Computed values

compound & space group & functional & remark & result \\
\hline
Bi1 Na6 Sb1 & P-6m2, No. 187 & SevenNet-0 (machine-learned potential) & - & unit cell volume (8 atoms) 247.4 Å³; volume per atom 30.92 Å³ \\
Ag1 Al4 Cu3 & Cmmm, No. 65 & HSE12s+SOC & - & unit-cell volume (Z = 2) 231.3 Å³ \\
Al3 B5 N8 & Imm2, No. 44 & optB88-vdW & - & unit cell volume 335.0 Å³; number of atoms in the cell 32 \\
O2 Pr1 S1 Ti1 & P4/mmm, No. 123 & PET-OMat-S (machine-learned potential) & not the ground state & unit cell volume 76.21 Å³; number of atoms in the cell 5 \\
rhodium diantimonide & Pnnm, No. 58 & r2SCAN+rVV10 & - & unit cell volume (6 atoms) 131.8 Å³ \\
Fe11 Si6 Zr2 & R-3m, No. 166 & r2SCAN meta-GGA & - & volume of the conventional unit cell (hexagonal axes) 726.2 Å³; number of formula units Z 3 \\
H10 Mg1 Rb2 Si2 Zn2 & C2/m, No. 12 & r2SCAN meta-GGA & - & unit cell volume (34 atoms) 552.2 Å³ \\
TaNb2HfC3 & R3m & DFT (PBE) & - & cell volume (hexagonal axes, 21 atoms) 270.4 Å³; volume per atom 12.88 Å³ \\
Ag1 Au5 Pt2 & I4/mmm, No. 139 & EAM (force field) & - & unit cell volume 260.8 Å³; number of formula units Z 2 \\
Cl6 Cs1 Hg2 Rb1 & C2/c, No. 15 & r2SCAN+rVV10 & - & conventional cell volume 1518 Å³; number of atoms in the cell 40 \\
chalcopyrite silver gallium sulfide & I-42d, No. 122 & r2SCAN meta-GGA & - & volume of the unit cell 343.8 Å³; number of atoms in the cell 16 \\
Be4 Cu1 O5 & Imma, No. 74 & r2SCAN+U & - & cell volume (80 atoms) 596.8 Å³; volume per atom 7.460 Å³ \\
Cu4 S6 Se1 Te1 & P1, No. 1 & r2SCAN meta-GGA & - & conventional cell volume (12 atoms) 234.5 Å³; volume per atom 19.54 Å³ \\
F6 Li1 Mo1 Na2 & Fm-3m, No. 225 & r2SCAN meta-GGA & - & unit-cell volume 503.6 Å³; number of atoms in the cell 40; volume per atom 12.59 Å³ \\
Hf1 Nb2 O6 & C222, No. 21 & DFT (PBE) & - & unit cell volume (18 atoms) 430.6 Å³ \\
MgCd4S3Te2 & R3m & MACE-MPA-0 (machine-learned potential) & - & unit cell volume (hexagonal axes) 899.9 Å³; number of formula units Z 3 \\